Computed values

Task: estimate the DFT (r2SCAN) result for KRb3Li4Te4 (P-1).
Answer: relative energy E_rel (reference: I4mm ordering) -0.331 meV atom⁻¹